First-principles data

According to r²SCAN+rVV10, C8H12N2O6 (No. 14) has a volume of 8.4 Å³ per atom.